Computed values

PBE+U predicts that CuCl (copper chloride) [P4/nmm] has a cell volume V (4 atoms) of 93.21 Å³. r2SCAN meta-GGA gives TiSi2-type TiGe2 a unit cell volume (Z = 8) of 380.0 Å³. r2SCAN meta-GGA predicts that ScNiRuP2 (scandium nickel ruthenium phosphide) [I-4m2] has a conventional cell volume (Z = 2) of 137.2 Å³. r2SCAN meta-GGA gives HfGe2 [Cmcm] a unit cell volume of 212.6 Å³ and a number of atoms in the cell of 12. r2SCAN meta-GGA gives intermetallic NaTiNi2 [Fm-3m] a conventional cell volume of 221.4 Å³, a number of formula units Z of 4 and a volume per atom of 13.84 Å³. BLYP gives BaCaTi2O6 (barium calcium titanium oxide) [P4/mmm] a unit cell volume (10 atoms) of 127.0 Å³. r2SCAN meta-GGA predicts that intermetallic W8CoAl [Cmmm] has a cell volume of 305.8 Å³, a number of formula units Z of 2 and a volume per atom of 15.29 Å³. SOGGA predicts that HfZrTi2Te6 (hafnium zirconium titanium telluride) [Pm] has a conventional cell volume of 246.2 Å³, a number of atoms in the cell of 10 and a volume per atom of 24.62 Å³. r2SCAN meta-GGA gives Fe3In4 [C2/m] a cell volume of 758.1 Å³ and a number of atoms in the cell of 42. r2SCAN meta-GGA gives intermetallic SrLiBi [I4_1md] a unit cell volume (Z = 4) of 366.2 Å³. r2SCAN meta-GGA gives intermetallic VFe3Co4 [R-3m] a unit cell volume (hexagonal axes) of 278.2 Å³ and a number of atoms in the cell of 24. DFT-LDA gives HgPb2SSe2 [P3m1] a cell volume V (Z = 1) of 194.8 Å³.